At the r2SCAN+rVV10 with HSE06 band edges level, monolayer lead iodide in contact with cobalt(0001) (remark: the sheet didn't stay whole; this method failed a lab check: a barrier's change between two contacts, against spectra) shows a hole barrier height of 2.013 eV.

According to r2SCAN meta-GGA, S and Se on each other's sites in Zn5Se4S [R3m] (charge: 0) has a site-exchange energy for two neighboring atoms of -0.07 eV.

According to DFT (PBEsol), Ag3BiTe4 [I4/mmm, No. 139] has a calculated bandgap energy of 0.00 eV.

According to r2SCAN shifted to the HSE06 gap, Sr3Ir2H12 [P-3m1] has a no(589 nm) of 2.03 and a real part of the refractive index for E ∥ c at 589 nm of 2.04.

According to HSE06 hybrid DFT, Cs3Rb2AuBi2 [R-3m, No. 166] has a calculated bandgap energy of 1.10 eV.

According to r2SCAN+rVV10, Te3SeO8 [P-1, No. 2] has a 24 component of the elastic stiffness tensor in Voigt notation of 9.4 GPa, a 25 component of the elastic stiffness tensor in Voigt notation of -0.1 GPa, a 26 component of the elastic stiffness tensor in Voigt notation of -9.4 GPa, a 34 component of the elastic stiffness tensor in Voigt notation of -2.6 GPa, a 35 component of the elastic stiffness tensor in Voigt notation of -1.9 GPa and a 36 component of the elastic stiffness tensor in Voigt notation of 1.5 GPa.

At the r2SCAN meta-GGA level, the (100) surface of HgSe [Pmmn] (6.5 Å film) shows a surface electron affinity (EA) of 4.77 eV.

At the HSE06 hybrid DFT level, a random alloy of Cu2Zn0.25Mg0.75SiSe4 [Pmn21] shows an energy gap Eg from the VBM to the CB valley at k ≈ (0, 0, 0.4) of 2.38 eV.

At the HSE06 hybrid DFT level, a random alloy of Mg0.25Zn0.75SiN2 [Pna21] shows a calculated band-gap energy (incl. SOC) of 4.97 eV, a calculated smallest direct gap of 5.41 eV and a calculated bowing parameter b of the energy gap of 0.30 eV.

At the r2SCAN+rVV10 level, Ga7Te10 [R32, No. 155] (for T = 600 K) shows a Λ_median of heat-carrying phonons of 64 nm, a median group velocity of heat-carrying phonons of 1.6 km s⁻¹ and a median phonon lifetime (heat-carrying modes) of 38 ps.

According to r2SCAN meta-GGA, Ba2Ca(BO3)2 [C2/m, No. 12] (for T = 300 K) has a lattice thermal conductivity κL of an individual 100 nm crystallite along the a axis of 2.5 W m⁻¹ K⁻¹, a grain-interior phonon thermal conductivity parallel to b at 100 nm grain size of 2.1 W m⁻¹ K⁻¹ and a κL along c in a single 100 nm grain of 1.7 W m⁻¹ K⁻¹.

At the r2SCAN meta-GGA level, Y3Pd2Zn7 [R-3m, No. 166] shows an unscreened free-electron (Drude) plasma energy of 4.14 eV, a position of the lowest plasmon resonance of 12.81 eV, a negative of the ratio of the real to the imaginary part of the permittivity at 633 nm of 1.2, an absorptance averaged over the solar spectrum in the opaque limit of 31 %, a luminous transmittance T_lum for a 10 nm thin film of 46 % and a hyperbolic window width of 0.00 eV.

At the r2SCAN meta-GGA level, V5WRu2 [I4/mmm, No. 139] shows a perceptual lightness L* of 81, a CIELAB red-green coordinate a* of -2, a CIE b* of 0.00 and a C* of 2.

At the r2SCAN+rVV10 level, C3H8BrNPd [P21/c] shows a density of states effective mass for electrons of 2.7 m0, a 300 K effective density of conduction-band states NC of 1.1e+20 cm⁻³, an energy of the next conduction band above the lowest one of 0.05 eV, a hole effective mass mh* of 17 m0, a hole density-of-states effective mass of 15 m0 and a NV (300 K) of 1.4e+21 cm⁻³.

According to r2SCAN+U, CaCuO2 [Cmcm, No. 63] has an energy above hull (E_hull) of 18 meV atom⁻¹ and a volumetric mass density of 4.51 g/cm³.

At the r2SCAN+rVV10 level, rhombohedral barium hexafluorosilicate (11-20) covered by MAX-phase Zr2InN(0001) (remark: this method failed a lab check: work of separation) shows a work of separation W_sep of 0.612 J m⁻².

According to r2SCAN meta-GGA, NaZn4As3 [R-3m] has an optical dielectric constant of 12.0, an ionic permittivity of 22.0, a RI of 3.46, a refractive index anisotropy (Δn) of 0.653, an optical reflectivity at photon energies below Eg of 0.305 and an electronic polarisability of 30.3 Å³ per formula unit.

According to r2SCAN meta-GGA, MgTi2Al2 [P4/mbm, No. 127] has a ⟨V_Bader⟩(Mg) of 7.3 Å³, a ⟨V_Bader⟩(Ti) of 14.8 Å³ and a ⟨V_Bader⟩(Al) of 25.1 Å³.

According to PBEsol on HSE06 bands + SOC, Ga2AlP3 [P3m1, No. 156] ((0001) in-plane biaxial strain of +2%) has a μn (directional avg., T = 300 K) of 252.7 cm²/Vs, a mean electron mobility in the plane of strain at 300 K of 302.9 cm²/Vs, an out-of-plane component of the electron mobility μn under in-plane strain (300 K) of 152.2 cm²/Vs, a directionally averaged hole mobility at 300 K of 324.1 cm²/Vs, a ⟨μh⟩ in the strained plane (300 K) of 131.3 cm²/Vs and an out-of-plane hole mobility at 300 K (normal to the strain plane) of 709.7 cm²/Vs.

According to r2SCAN meta-GGA, PdCu4Zn [C2/m, No. 12] has a K0 of 159 GPa.

At the r2SCAN meta-GGA level, PtPdSi4 [P4/mmm, No. 123] (at a pressure of 5 GPa) shows a lowest Γ-point phonon frequency excluding acoustic modes (imaginary reported as negative) of 87.55 cm-1.

At the DFT-LDA level, Ta3Nb2V2N7 [P3m1, No. 156] shows a calculated gap between the highest occupied and lowest unoccupied levels of 0.000 eV.

At the PET-MAD-S 1.6 (machine-learned potential) level, YHf2N3 [I4/mmm, No. 139] shows a c44 of 127.3 GPa, a ν_VRH of 0.205, a longitudinal wave velocity of the polycrystalline aggregate of 6.069 km s⁻¹, a transverse elastic wave velocity in the polycrystal of 3.698 km s⁻¹ and a Debye temperature (elastic) of 523.2 K.

At the DFT (PBEsol) level, TaTi2W3C3 [P3m1] shows a formation energy per atom of -0.46 eV/atom.

According to r2SCAN meta-GGA, a (010)-oriented surface of YSeF [Cmcm, No. 63] has a surface ionization potential (IP) of 5.36 eV.

At the r2SCAN meta-GGA level, ordered RuSb0.5As1.5 [Pm, No. 6] (remark: without LO-TO splitting) shows a highest optical phonon frequency at Γ of 297 cm-1.

At the r2SCAN meta-GGA level, a neutral V_Ba center in Ba3Sn5 [Cmcm, No. 63] (8e site (0.29, 0, 0), under Ba-rich conditions) shows an E_f of 2.87 eV.

According to DFT-LDA, the (100) surface of KAuTe2 [P4/mbm] (16.1 Å film) (remark: doubtful: it includes the strain energy of another functional's geometry) has a surface energy of 0.22 J m⁻².

According to r2SCAN+rVV10, C19H14Au2Cl2NP [P-1] has an occupation n_2p per N atom of 3.0, an occupied N 2p band center relative to the valence band maximum of -4.92 eV, an occupation n_1s per H atom of 0.7, an occupied H 1s band center relative to the valence band maximum of -5.48 eV, an occupation n_5d per Au atom of 9.5 and an occupied Au 5d band center relative to the valence band maximum of -2.28 eV.

At the HSE06 + SOC level, electrons as charge carriers in AgBiCr2O8 [I-4, No. 82] shows a thermopower at 300 K for a doping level of 1e+18 cm⁻³ of -645 uV/K, a thermopower at 300 K for a doping level of 1e+19 cm⁻³ of -448 uV/K, a thermopower at 300 K for a doping level of 1e+20 cm⁻³ of -258 uV/K and a thermopower at 300 K for a doping level of 1e+21 cm⁻³ of -104 uV/K.

At the r2SCAN+rVV10 level, Tl5NbS4Cl2 [Amm2, No. 38] shows an occupation n_3p per Cl atom of 5.4 and an occupied Cl 3p band center relative to the valence band maximum of -2.37 eV.

At the r2SCAN+rVV10 with HSE06 band edges level, an α-Cr2O3(01-12)/rhombohedral alumina(01-12) junction, lattice match 2 shows a valence band offset (Cr2O3 relative to Al2O3) of 1.16 eV and a conduction band offset (Cr2O3 relative to Al2O3) of -2.50 eV.